DFT results

At the DFT (r2SCAN) level, the (0001) face of SrSiTeO6 (No. 149) (top layer a half-occupied layer of Sr, then 3 O, from the bulk band edges) shows a surface electron affinity of 0.12 eV.
According to SevenNet-l3i5+D3(BJ) (machine-learned potential), MgHg3SSe2Te (No. 8) (+2.4% biaxial strain in the (100) plane, other dimensions held) has a lowest optical phonon at the zone centre (negative if imaginary) of 18.90 cm⁻¹.
According to r²SCAN+U shifted to the HSE06 gap, Ca2TbUO6 (No. 146) has a refractive index at long wavelengths of 1.93, an electronic permittivity of 3.72, a refractive index at 589 nm of 1.97, a birefringence at long wavelengths of 0.017, a birefringence at 589 nm of 0.017 and a Abbe number of 37.
At the AMSET (on r²SCAN's bands) level, Mg2Cd2Te3Se (Cm) (light: lamp, lifetime: 1, gap: HSE06, bands: semilocal) shows a mobility of electrons in the cell of 288.3 cm²/(V s) and a mobility of holes in the cell of 64.4 cm²/(V s).